BLYP predicts that tetragonal Ni$_{4}$Mn$_{3}$Co (P4/mmm) (+0.8% [110] uniaxial strain) (remark: not the ground state) has a density of states within about 0.2 eV of the Fermi level of 1.323 states/eV per atom, a spin polarisation near the Fermi level of 11.94 % and a largest spin moment on one atom of 1.702 μB.